Calculated properties

Crystal	Space group	Method	Unit cell volume [Å³]	Number of formula units Z	Volume per atom [Å³]
Pd5Hg3Cd5S3	Pmmm, no. 47	r2SCAN+rVV10	298.2	1	18.64